According to r²SCAN, Ge3O8Sn2 in R-3m, rhombohedral has a unit cell volume (hexagonal axes, 39 atoms) of 611.1 Å³.